We ran r2SCAN on Cs2TlGdF6 [Fm-3m] and found that its electron DOS mass m_de is 30 m_0, its conduction band effective density of states N_c at 300 K is 4e+21 cm⁻³, its energy separation to the next conduction band of the same spin is 0.14 eV, its separation between the spin-up and spin-down conduction band minima is 0.23 eV, its effective mass of holes is 1.0 m_0 and its DOS effective mass m*_DOS (holes) is 1.5 m_0. When cubic CuIn4 [Pm-3m] is calculated with SCAN (remark: doubtful), the D(E) averaged from about 0.2 eV below to about 0.2 eV above E_F is 0.372 states/eV per atom.